Computed values

* C2/c Ba2ZnO3(001) with a Pnma GeS(100) overlayer: r2SCAN+rVV10 with HSE06 band edges valence offset (film less substrate) 1.92 eV, conduction offset (film less substrate) -0.865 eV
* F-43m GaAs(111)A with a P6_3/mmc WS2(0001) overlayer, fit 3: r2SCAN+rVV10 with HSE06 band edges valence offset (film less substrate) -0.662 eV, conduction offset (film less substrate) -0.464 eV
* I4_1/amd TiO2(112) with an I4/mcm AgAuF4(100) overlayer: r2SCAN+rVV10 with HSE06 band edges valence offset (film less substrate) -0.0845 eV, conduction offset (film less substrate) -1.38 eV
* Fm-3m CaS(100) with a P-43m Cu3TaSe4(100) overlayer: r2SCAN+rVV10 with HSE06 band edges valence offset (film less substrate) 0.169 eV, conduction offset (film less substrate) -0.832 eV
* P2_1/c TaON(111) with a Fm-3m MgSe(100) overlayer: r2SCAN+rVV10 with HSE06 band edges valence offset (film less substrate) 1.47 eV, conduction offset (film less substrate) 0.932 eV
* P4/nmm BiOF(001) with a R-3m GeSb2Te4(0001) overlayer: r2SCAN+rVV10 with HSE06 band edges valence offset (film less substrate) 2.67 eV
* P6_3/mmc Al5C3N(0001) with a P6_3/mmc CaIn2P2(0001) overlayer: r2SCAN+rVV10 with HSE06 band edges valence offset (film less substrate) 1.67 eV, conduction offset (film less substrate) 0.51 eV
* P2/c YTaO4(001) with a Pnma LaRhO3(110) overlayer: r2SCAN+rVV10 with HSE06 band edges valence offset (film less substrate) 2.41 eV, conduction offset (film less substrate) -1.08 eV
* P63/mmc WSe2(0001) on I-42d ZnCN2(110): r2SCAN+rVV10 with HSE06 band edges valence offset (film less substrate) 2.32 eV, conduction offset (film less substrate) -1.19 eV
* P2_1/c SrNb2O6(010) with a P-4m2 HgCdTe2(100) [zincblende (110)] overlayer: r2SCAN+rVV10 with HSE06 band edges valence offset (film less substrate) 3.19 eV, conduction offset (film less substrate) -0.89 eV
* I-42d ZnSnP2(100) with a F-43m CdS(100) overlayer, fit 3: HSE06 (remark: not checked against measurements) valence offset (film less substrate) -0.81 eV, conduction offset (film less substrate) -0.42 eV
* Fd-3m Ge(110) with a F-43m CuBr(110) overlayer, fit 2: r2SCAN+rVV10 (remark: this method missed its lab check) valence offset (film less substrate) -0.01 eV, conduction offset (film less substrate) 0.49 eV; vs experiment: the interface of Ge with CuBr: valence band offset = 0.7 eV (in size, photoemission), conduction band offset = 1.6 eV (in size, photoemission)
* Pm-3m BaZrO3(100) with an I4/mmm Ba2ZrO4(001) overlayer: r2SCAN+rVV10 with HSE06 band edges valence offset (film less substrate) 0.0950 eV, conduction offset (film less substrate) 0.0258 eV
* Cmce LaOS(201) with a P-31m BaSb2O6(11-20) overlayer: r2SCAN+rVV10 with HSE06 band edges valence offset (film less substrate) -3.45 eV, conduction offset (film less substrate) -1.10 eV
* I4/mmm Ca4Bi2O(001) with a Fm-3m KBr(100) overlayer: r2SCAN+rVV10 with HSE06 band edges valence offset (film less substrate) -4.42 eV, conduction offset (film less substrate) 0.173 eV
* R-3m GeSb2Te4(0001) on F-43m BN(110): r2SCAN+rVV10 with HSE06 band edges valence offset (film less substrate) 3.32 eV